DFT results

r2SCAN+SOC run on AgAl (P3m1, no. 156) finished: density of states within about 0.4 eV of the Fermi level = 0.273 states/eV per atom
r2SCAN+U run on Cu2Fe5(PO4)6 (P-1) finished: field gradient Vzz (Cu) = -17.3 ×10²¹ V/m², field gradient's asymmetry (Cu) = 0.52, quadrupole coupling size (Cu) = 92.1 MHz, highest NQR line (Cu) = 48.1 MHz